DFT results

We ran TPSS on MnCu2Al Heusler alloy (#225) and found that its unit cell volume is 202.5 Å³ and its number of formula units Z is 4. We ran PET-OMat-S (machine-learned potential) on Cd2TeSe (#115) and found that its unit cell volume is 132.2 Å³ and its number of formula units Z is 1. When Au2CuIn (#59) is calculated with DFT-r2SCAN, the unit cell volume (8 atoms) is 135.6 Å³ and the volume per atom is 16.95 Å³. We ran r2SCAN+rVV10 on LiBi4S7 (#12) and found that its unit cell volume is 575.3 Å³, its number of atoms in the cell is 24 and its volume per atom is 23.97 Å³. We ran DFT-PBE on Rb2ReN3 (#63) and found that its unit cell volume (Z = 4) is 553.4 Å³ and its volume per atom is 23.06 Å³. When PtWSe4 (C2/m) is calculated with r2SCAN+rVV10, the unit cell volume is 1534 Å³, the number of atoms in the cell is 72 and the volume per atom is 21.31 Å³. We ran DFT-r2SCAN on InGaO2 (#166) and found that its unit cell volume (hexagonal axes) is 151.5 Å³, its number of atoms in the cell is 12 and its volume per atom is 12.63 Å³. When MoCu3 (#194) is calculated with SevenNet-0 (machine-learned potential), the unit cell volume is 101.9 Å³, the number of atoms in the cell is 8 and the volume per atom is 12.74 Å³. We ran rev-vdW-DF2 on eitelite Na2Mg(CO3)2 and found that its unit cell volume (hexagonal axes, 33 atoms) is 347.5 Å³. When Ca2CoNi3 (#12) is calculated with DFT-HSE06 (remark: doubtful: the cell isn't fully relaxed), the unit cell volume is 206.3 Å³ and the number of formula units Z is 2. When LiMg2In3 (P4/mmm) is calculated with DFT-PBEsol, the unit cell volume (Z = 1) is 128.8 Å³. We ran SevenNet-0 (machine-learned potential) on NdRu2P2 (#139) (remark: not the ground state) and found that its unit cell volume (Z = 2) is 167.2 Å³. We ran DFT-r2SCAN on Mg3ZnO4 (#215) and found that its unit cell volume is 94.64 Å³ and its number of atoms in the cell is 8. We ran r2SCANh on Cs2RbHf3Ge3SbO16 (#9) and found that its unit cell volume is 2174 Å³ and its number of formula units Z is 4. When NaLaFeTaO6 (#216) is calculated with CHGNet 0.3.0 (machine-learned potential), the unit cell volume (Z = 4) is 501.4 Å³. We ran DFT-PBEsol on TiCo3 (#166) and found that its unit cell volume (hexagonal axes) is 131.7 Å³, its number of formula units Z is 3 and its volume per atom is 10.97 Å³.